KCdAs (No. 129)
functional: r2SCAN+rVV10
ΔE_hull: 0.0 meV/atom
E_coh per atom: 2.33 eV per atom
mass density: 4.65 g/cc

Ti2VMo5 (No. 139), neutral Ti-on-Mo antisite (next to 8 Mo), 32-atom supercell
functional: r²SCAN
density of states N(E) averaged over approximately EF ± 0.4 eV: 1.104 states/eV per atom

ZnSF (No. 5)
functional: r²SCAN
direction-averaged optical dielectric constant: 3.203
long-wavelength index of refraction (isotropic average): 1.790

V4Cr2C3S3 (No. 15)
functional: r²SCAN
maximum spin moment within an atomic sphere: 2.08 μ_B
energy of the lowest competing magnetic order relative to the lowest altermagnetic order: -78 meV per magnetic atom

amorphous (ZnO)0.539(GeO2)0.337(Ga2O3)0.124
functional: r2SCAN+rVV10
remark: a learned potential made the glass
ρ: 5.03 g/cc

α-SnO (P4/nmm), Ga on Sn's site next to Ga on Sn's site
functional: HSE06
complex binding energy (Fermi energy at the valence band edge, energy released on pairing): 0.77 eV
complex binding energy (Fermi energy at mid-gap, energy released on pairing): 0.41 eV
complex binding energy (Fermi energy at the conduction band edge, energy released on pairing): -0.18 eV
complex binding energy (neutral pair from neutral constituents, energy released on pairing): 0.58 eV

Na2HgMnBr6 (No. 146)
functional: r2SCAN+U+rVV10
me* (DOS): 0.48 m0
effective conduction band density of states (300 K): 8.4e+18 cm⁻³
energy difference from the first conduction band to the next with the same spin: 0.57 eV
effective mass (holes): 1.2 m0
m*_DOS,h: 2.1 m0
valence-band effective DOS at 300 K: 7.8e+19 cm⁻³

CaPt(BO3)2 (R-3), at 300 K
functional: r²SCAN
third-order anharmonic force in classically sampled thermal configurations as a percent of the harmonic force: 13
percent of heat-carrying phonon scattering due to four-phonon processes: 4
percentage of lattice thermal conductivity from wave-like tunnelling: 2

AgAu2In (No. 123)
functional: SCAN
density of states N(E) averaged over approximately EF ± 0.4 eV: 0.269 states/eV per atom

NbPtGe (No. 62)
functional: r²SCAN
number of electrons in occupied 4p states per Ge atom: 2.9
EF-referenced center of mass of the occupied Ge 4p partial DOS: -4.71 eV

NiSb2O6 (P42/mnm), Ni and Sb on each other's sites, charge: 0
functional: r2SCAN+U
formation energy of a close antisite pair: 2.45 eV

YOI on SnSe2
functional: r2SCAN+rVV10
binding energy per unit area: 11.2 meV/Å^2
separation between the two sheets: 3.71 Å
interface dipole barrier: -0.0737 eV

Fe2NiRh (No. 65)
functional: r²SCAN
average volume per atom: 12.5 Å³/atom

PbV(OH)2F3 (No. 2)
functional: r2SCAN+U+rVV10
in-plane electron mass: 42 m0
me* (DOS): 22 m0
effective conduction band density of states (300 K): 2.7e+21 cm⁻³
energy difference from the first conduction band to the next with the same spin: 0.00 eV
effective mass (holes): 9.8 m0
in-plane mh*: 6.7 m0

C19H11NO2RuS (No. 2)
functional: r2SCAN+rVV10
ΔE_hull: 221 meV/atom
E_coh per atom: 5.57 eV per atom
mass density: 1.83 g/cc

potassium ditelluride (No. 194)
functional: r²SCAN
phonon thermal conductivity κph in the direction where it is highest, from the Boltzmann equation with r2SCAN at 300 K: 0.64 W/m·K

amorphous (Al2O3)0.47(La2O3)0.27(SiO2)0.261
functional: r²SCAN
remark: a learned potential made the glass
zero-frequency dielectric constant: 13.116

Hf2WPd (No. 123)
functional: PBEsol
ΔEf: -0.36 eV per atom

Zr4Ta2Ge3C3 (No. 15)
functional: r²SCAN
calculated band gap including spin-orbit coupling: 0.00 eV

AgTcBr5 (No. 15)
functional: r2SCAN+rVV10
ΔE to next VB (same spin): 0.16 eV

Cr4GeSiC2 (No. 187)
functional: r²SCAN
interband imaginary permittivity ε″ at 0.5 eV: 40
interband imaginary permittivity ε″ at 0.75 eV: 43
interband imaginary permittivity ε″ at 1 eV: 42
interband imaginary permittivity ε″ at 1.25 eV: 32
interband imaginary permittivity ε″ at 1.5 eV: 24
interband imaginary permittivity ε″ at 2 eV: 20

CoRuF6 (No. 148)
functional: HSE06
electronic dielectric constant: 2.86
refractive index (RI): 1.69
birefringence: 0.035
optical reflectivity at photon energies below Eg: 0.066
high-frequency polarizability α∞: 9.09 Å³ per formula unit

KPrSiS4 (No. 4)
functional: r2SCAN+rVV10
rms vibrational amplitude of potassium along a single axis at T = 0 K: 0.069 Å
rms vibrational amplitude of praseodymium along a single axis at T = 0 K: 0.039 Å
rms vibrational amplitude of silicon along a single axis at T = 0 K: 0.050 Å
rms vibrational amplitude of sulfur along a single axis at T = 0 K: 0.056 Å

ScGaBi2S6 (Pm)
functional: HSE06
average volume per atom: 25.2 Å³/atom